formula; space group; system; theory; remark; result
alpha-CaSiO3; C2/c, No. 15; interstitial silicon; r2SCAN with HSE06 band edges; further charges may be stable; "charge-state transition level (2+/4+) referenced to the VBM 3.19 eV; charge-state transition level (2+/4+) under the CBM 3.35 eV; charge-state transition level (0/2+) referenced to the VBM 4.60 eV; charge-state transition level (0/2+) under the CBM 1.94 eV"
o-HfO2; Pca21, No. 29; defect pair of a titanium-on-hafnium substitution and a scandium-on-hafnium substitution; HSE06; "some electrons of Sc_Hf–Ti_Hf(-6) may be the host's own; Sc_Hf–Ti_Hf(-6) may not be converged"; "charge-state transition level (6-/3-) referenced to the VBM 6.02 eV; charge-state transition level (6-/3-) under the CBM 0.07 eV"
SrGeO3; P-1, No. 2; interstitial germanium; HSE06; further charges may be stable; "charge-state transition level (2+/4+) referenced to the VBM 1.74 eV; charge-state transition level (2+/4+) under the CBM 3.51 eV; charge-state transition level (0/2+) referenced to the VBM 3.62 eV; charge-state transition level (0/2+) under the CBM 1.63 eV"
zinc-blende ZnS; -; defect pair of interstitial hydrogen and a silver-on-zinc substitution; HSE06; -; "charge-state transition level (0/+) referenced to the VBM 0.07 eV; charge-state transition level (0/+) under the CBM 3.30 eV; charge-state transition level (2-/0) referenced to the VBM 3.01 eV; charge-state transition level (2-/0) under the CBM 0.36 eV"
CaFe2O4-type SrIn2O4; -; strontium vacancy; HSE06; -; "charge-state transition level (2+/3+) referenced to the VBM 0.42 eV; charge-state transition level (2+/3+) under the CBM 3.06 eV; charge-state transition level (+/2+) referenced to the VBM 0.72 eV; charge-state transition level (+/2+) under the CBM 2.76 eV; charge-state transition level (0/+) referenced to the VBM 0.87 eV; charge-state transition level (0/+) under the CBM 2.61 eV"
orthorhombic SiAs2; -; selenium-on-arsenic substitution, Wyckoff position 4h (0.05, 0.89, 0.5); r2SCAN+rVV10 with HSE06 band edges; further charges may be stable; "charge-state transition level (-/+) referenced to the VBM 1.43 eV; charge-state transition level (-/+) under the CBM 0.07 eV"
ZnMo2O7; P21; Mo on Zn's site; r2SCAN with HSE06 band edges; -; "charge-state transition level (0/+) referenced to the VBM 3.80 eV; charge-state transition level (0/+) under the CBM 1.06 eV; charge-state transition level (-/0) referenced to the VBM 4.25 eV; charge-state transition level (-/0) under the CBM 0.61 eV"
Sc2(CN2)3; R-3c; Zn on Sc's site; HSE06; further charges may be stable; "charge-state transition level (-/0) referenced to the VBM 0.69 eV; charge-state transition level (-/0) under the CBM 3.98 eV"
LaV2O6(IO3); Pbcm, No. 57; nickel-on-vanadium substitution, crystallographic site 4c, frac. coords. [0.47, 0.25, 0]; HSE06; -; "charge-state transition level (2-/0) referenced to the VBM 2.03 eV; charge-state transition level (2-/0) under the CBM 1.93 eV"
NaBa4Sb3O12; Im-3m; Mn on Sb's site; r2SCAN with HSE06 band edges; -; "charge-state transition level (2-/-) referenced to the VBM 2.46 eV; charge-state transition level (2-/-) under the CBM 1.13 eV"
amorphous Nb2O5; -; F on O's site, mean over sites; HSE06; "this method failed its lab check; a learned potential made the glass"; "charge-state transition level (0/+) referenced to the VBM 3.93 eV; charge-state transition level (0/+) under the CBM 0.38 eV; charge-state transition level (-/0) referenced to the VBM 3.92 eV; charge-state transition level (-/0) under the CBM 0.39 eV"
GaF3; R-3c, No. 167; interstitial hydrogen; r2SCAN with HSE06 band edges; further charges may be stable; "charge-state transition level (-/+) referenced to the VBM 6.76 eV; charge-state transition level (-/+) under the CBM 0.98 eV"
alpha-Al2O3; -; defect pair of interstitial hydrogen and a lanthanum-on-aluminum substitution; r2SCAN; -; "charge-state transition level (+/2+) referenced to the VBM -0.11 eV; charge-state transition level (-/+) referenced to the VBM 4.80 eV"
BaHI3O9; P21/c; O vacancy, site 4e at 0.23 0.63 0.49; HSE06; -; "charge-state transition level (0/2+) referenced to the VBM 1.66 eV; charge-state transition level (0/2+) under the CBM 3.08 eV"
bixbyite In2O3; -; defect pair of interstitial hydrogen and an indium vacancy; r2SCAN; "the host may rearrange around v_In–H_i(+2); the host may rearrange around v_In–H_i(+1)"; charge-state transition level (+/2+) referenced to the VBM -0.06 eV
alpha-NdB3O6; -; zirconium-on-neodymium substitution; r2SCAN with HSE06 band edges; 4f levels left out; "charge-state transition level (3-/2-) referenced to the VBM 6.95 eV; charge-state transition level (3-/2-) under the CBM 0.43 eV"
Bi2Si3O9; P63/m, No. 176; fluorine-on-oxygen substitution, Wyckoff position 12i (0.08, 0.66, 0.61); HSE06; -; "charge-state transition level (-/+) referenced to the VBM 4.10 eV; charge-state transition level (-/+) under the CBM 0.99 eV"
α-AlF3; -; sulfur-on-fluorine substitution; HSE06; further charges may be stable; "charge-state transition level (-/0) referenced to the VBM 6.41 eV; charge-state transition level (-/0) under the CBM 4.11 eV"
CaGeN2; I-42d; N vacancy; r2SCAN with HSE06 band edges; The perfect crystal gains by a distortion that a defect or a carrier set off in another calculation, so it is probably unstable at 0 K, and these numbers are for the undistorted form; "charge-state transition level (-/0) referenced to the VBM 2.44 eV; charge-state transition level (-/0) under the CBM 1.59 eV"
cubic Y2O3; Ia-3, No. 206; defect pair of an oxygen vacancy and a silicon-on-yttrium substitution; HSE06; -; "charge-state transition level (3-/-) referenced to the VBM 5.11 eV; charge-state transition level (3-/-) under the CBM 0.55 eV"
zircon-type YAsO4; -; fluorine-on-oxygen substitution; HSE06; -; "charge-state transition level (-/+) referenced to the VBM 3.67 eV; charge-state transition level (-/+) under the CBM 2.44 eV"
sinoite (Si2ON2); -; interstitial gold; r2SCAN with HSE06 band edges; -; "charge-state transition level (0/+) referenced to the VBM 3.58 eV; charge-state transition level (0/+) under the CBM 3.03 eV; charge-state transition level (-/0) referenced to the VBM 3.98 eV; charge-state transition level (-/0) under the CBM 2.63 eV"
In2SeS2; P-3m1, No. 164; selenium vacancy; DD-RSH-CAM; "further charges may be stable; By its imaginary polar vibration the perfect crystal would distort at 0 K, and these numbers are for the undistorted form"; "charge-state transition level (+/2+) referenced to the VBM 1.30 eV; charge-state transition level (+/2+) under the CBM 0.00 eV; charge-state transition level (0/+) referenced to the VBM 1.30 eV; charge-state transition level (0/+) under the CBM 0.00 eV"
ordered Ga0.25Al0.75N; Pm, No. 6; nitrogen vacancy, Wyckoff site 1a, x = 0.88, y = 0, z = 0.34; DD-RSH-CAM; further charges may be stable; "charge-state transition level (2+/3+) referenced to the VBM 1.22 eV; charge-state transition level (2+/3+) under the CBM 4.48 eV; charge-state transition level (+/2+) referenced to the VBM 1.34 eV; charge-state transition level (+/2+) under the CBM 4.35 eV; charge-state transition level (0/+) referenced to the VBM 4.55 eV; charge-state transition level (0/+) under the CBM 1.14 eV"